Simulation summary

| Compound | Space group | Functional | N-type doping limit below the conduction-band bottom [eV] | P-type doping limit above the valence-band top [eV] |
|---|---|---|---|---|
| Li2Ti6O13 | C2/m | the study of doping limits (r2SCAN, against HSE06's band edges) | 0.28 | 2.21 |
| Zn2Sc2O5 | R3m | the study of doping limits (r2SCAN, against HSE06's band edges) | 2.00 | 1.71 |
| BeB2C2 | Pmmn | the study of doping limits (r2SCAN+rVV10, against HSE06's band edges) | -1.52 | 0.44 |
| CdZnTeSe | R3m | the study of doping limits (r2SCAN, against HSE06's band edges) | -0.47 | -0.37 |
| chalcopyrite AgAlSe2 | I-42d | the study of doping limits (r2SCAN, against HSE06's band edges) | 0.797 | -0.15 |
| BaCuSiTe3 | Pc | the study of doping limits (r2SCAN, against HSE06's band edges) | 1.45 | 0.24 |